First-principles data

fluorite-type CoSi₂ (Fm-3m)
functional: DFT-LDA
unit cell volume (Z = 4): 147.7 Å³
volume per atom: 12.31 Å³

monoclinic Ca₃NiPd (P2₁/m)
functional: r²SCAN
unit cell volume: 248.7 Å³
number of atoms in the cell: 10
volume per atom: 24.87 Å³

monoclinic PmLuO₃ (Cm)
functional: GGA-PBEsol
unit cell volume: 417.3 Å³
number of atoms in the cell: 30
volume per atom: 13.91 Å³

Ir2RhCu (Pmm2)
functional: GGA-PBEsol
unit cell volume: 53.35 Å³
number of atoms in the cell: 4